DFT results

Crystal; Space group; System; Theory; Remark; Result; expt.
rhombohedral RbNi4Sb2; R-3m, #166; -; Eliashberg theory (on r²SCAN's linear response, with PBEsol's spin-orbit correction); -; "Sommerfeld coefficient γ in r2SCAN, with any correction for spin-orbit coupling 14.40 mJ/(mol K²); superconducting temperature by anisotropic Eliashberg theory in r2SCAN, with any correction for spin-orbit coupling 0.0 K; electron-phonon coupling λ 0.30; superconducting temperature by isotropic Eliashberg theory 0.0 K; product of λ and the phonons' mean square energy in r2SCAN, with any correction for spin-orbit coupling 73 meV²; logarithmic mean energy of the phonons that couple in r2SCAN, with any correction for spin-orbit coupling 9.6 meV"; -
calcium metagermanate garnet; -; -; r2SCAN; -; energy of formation -2.54 eV per atom; CaGeO3 (triclinic, P-1): formation enthalpy = -1285.3 kJ/mol (298 K)
(001) monoclinic Ru2Si surface; C2/m, #12; 5.4 Å slab; r2SCAN; -; "mean distance to the nearest neighbour 2.368 Å; distance between the film's outermost nuclei 3.603 Å; shortest distance between two atoms 2.327 Å"; -
orthorhombic calcium tantalum oxynitride; Pmc21, #26; -; r2SCAN; -; "band edge's slope at 300 K (valence edge at a fixed lattice) 0.26 meV/K; band edge's zero point shift (valence edge at a fixed lattice) 218 meV; band edge's shift at 300 K (valence edge at a fixed lattice) 263 meV"; -
orthorhombic Na2ScCl5; Cmcm, #63; -; r²SCAN+rVV10; -; distance to the next valence band 0.09 eV; -
BaSeF6; R-3m; -; r2SCAN; -; "field gradient Vzz (Ba) 10.5 ×10²¹ V/m²; field gradient's asymmetry (Ba) 0.00; quadrupole coupling size (Ba) 59.9 MHz; highest NQR line (Ba) 30.0 MHz; field gradient Vzz (Se) -0.38 ×10²¹ V/m²; field gradient's asymmetry (Se) 0.00"; -
Sr2Mn3As2O2; I4/mmm; -; r2SCAN; -; "mean Bader charge (Sr) 1.51 e; mean Bader charge (Mn) 0.94 e; mean Bader charge (As) -1.50 e; mean Bader charge (O) -1.43 e"; -
monoclinic Na3Mg2US6; C2/m, #12; -; r2SCAN; -; "energy above hull 0.0 meV/atom; cohesive energy 4.13 eV/atom; density 3.66 g/cm³; formation energy with spin-orbit coupling -1.648 eV/atom"; -
rhombohedral Mg6PtIn; R-3m, #166; -; r2SCAN; -; volume 19.4 Å³ per atom; -
rhombohedral CuGaSeTe; R3m, #160; -; r²SCAN+D3(BJ); without LO-TO splitting; top optical phonon 246 cm⁻¹; -
LiMnO(AsO4); P-1; -; r²SCAN+U; -; "electrons per atom (filled shells, Mn 3d) 4.8; band centre from the valence band top (filled shells, Mn 3d) -4.11 eV; electrons per atom (filled shells, As 4s) 0.5; band centre from the valence band top (filled shells, As 4s) -9.53 eV; electrons per atom (filled shells, As 4p) 1.2; band centre from the valence band top (filled shells, As 4p) -5.78 eV"; -
Ti3O(0001) covered by HoMg(100); -; -; r²SCAN+rVV10; -; "work of separation 2.88 J/m²; shortest distance across 2.81 Å; contact potential -1.65 eV"; -